Stillinger-Weber (force field) gives Cd2SSe (#122) a cell volume of 419.6 Å³ and a number of formula units Z of 4.
r2SCAN gives In2SeS (P4/mmm) a cell volume of 95.55 Å³, a number of atoms in the cell of 4 and a volume per atom of 23.89 Å³.